Calculated properties

ZB GaAs, As on the Ga site adjacent to an O atom occupying an As lattice site by HSE06 (remark: shallow levels aren't counted) → highest stable charge state 1 e, lowest stable net charge -1 e